DFT results

* MgSiO2(TeO3) (space group C2/c): r2SCAN+rVV10 magnetic moment 0.00 μB/formula unit
* orthorhombic CoMnTi (space group Imma): r²SCAN magnetic moment 3.04 μB/formula unit